* K8CaSc6GeS16 [P2/m]: r2SCANh magnetic moment 0.00 μB/formula unit
* AlIrSi [Aea2]: DFT-r2SCAN magnetic moment 0.00 μB/formula unit
* Rh3Sb2S2 [I213]: DFT-r2SCAN magnetic moment 0.00 μB/formula unit
* Ti2Ni2Sr4O11 [I4/mmm]: DFT-r2SCAN magnetic moment 0.00 μB/formula unit
* (H3O)HSO4 (hydronium bisulfate) [P-1]: DFT-r2SCAN magnetic moment 0.00 μB/formula unit
* La2TiO2N2 [I4/mmm]: r2SCANh magnetic moment 0.00 μB/formula unit
* HfNaON [R-3m]: DFT-r2SCAN magnetic moment 0.00 μB/formula unit
* Ra2P2Se6 [P21/c]: r2SCAN+rVV10 magnetic moment 0.00 μB/formula unit
* SnMnNa2O4 [P2/c]: r2SCAN+U magnetic moment 0.00 μB/formula unit
* rhombohedral perovskite cesium germanium triiodide: vdW-DF-cx magnetic moment 0.00 μB/formula unit
* fairfieldite (Ca2Mn(PO4)2·2H2O): r2SCAN+U+rVV10 magnetic moment 0.00 μB/formula unit
* In4Hg3S [Cmmm]: r2SCAN+rVV10 magnetic moment 0.00 μB/formula unit
* Mn2ZnGaGe2 [Cmcm]: HSE12s (remark: another spin order may be lower) magnetic moment 8.18 μB/formula unit
* NiBaAs2O7 [P2_1/c]: r2SCAN+U magnetic moment 0.00 μB/formula unit
* ZnNaP [P4/nmm]: DFT-PBEsol magnetic moment 0.00 μB/formula unit
* CdPb3Se4 [R-3m]: DFT-r2SCAN magnetic moment 0.00 μB/formula unit
* Zn5SbTe3Br [P1]: r2SCAN+rVV10 magnetic moment 0.00 μB/formula unit
* Cr2BiYO6 [R3]: rVV10+U (remark: other calculations of this phase find no net moment) magnetic moment 6.0 μB/formula unit
* YbMn2Ge2 [I4/mmm]: DFT-r2SCAN (remark: not the ground state; 4f moments left out) magnetic moment 7.61 μB/formula unit
* Ba2Cu7As6O24 [P-1]: DFT-r2SCAN magnetic moment 1.00 μB/formula unit
* Fe3Nb4 [P6/mmm]: DFT-r2SCAN magnetic moment 5.39 μB/formula unit
* PbHg2Pd5 [P4/mmm]: DFT-r2SCAN magnetic moment 0.00 μB/formula unit
* MnNiSn [F-43m]: DFT-PBEsol magnetic moment 3.19 μB/formula unit
* ScHf4Co5 [P4/mmm]: DFT-r2SCAN magnetic moment 4.08 μB/formula unit